Calculated properties

Calculations on CaPd$_{2}$Au$_{3}$ (space group P6/mmm) with r2SCAN (remark: −1.19 eV and −0.88 eV on other faces) yield an OH adsorption energy (r2SCAN) of -1.28 eV.